Calculated properties

rhombohedral Ga$_4$SiGe$_3$O$_{14}$ in No. 166
functional: r2SCAN+D3(BJ)
cell volume (hexagonal axes, 66 atoms): 613.1 Å³

rhombohedral BaOsF$_6$ in No. 148
functional: r2SCAN
unit cell volume (hexagonal axes, 24 atoms): 344.2 Å³

NpO3 in I4/mcm
functional: r2SCAN
unit-cell volume: 286.9 Å³
number of formula units Z: 4

B2 PdAl
functional: r2SCAN
unit cell volume (Z = 1): 28.41 Å³

Pd2SiGe in Pmc21
functional: SevenNet-0 (machine-learned potential)
unit cell volume: 126.0 Å³
number of formula units Z: 2

Y3PdNiCuIn3 in P-6
functional: r2SCAN
unit-cell volume (Z = 1): 187.8 Å³

tetragonal LiNiNbO$_4$ in No. 91
functional: HSE06
unit cell volume (28 atoms): 307.7 Å³

orthorhombic MgAu$_2$SiS$_4$ in No. 31
functional: r2SCAN+D4
conventional cell volume: 341.0 Å³
number of formula units Z: 2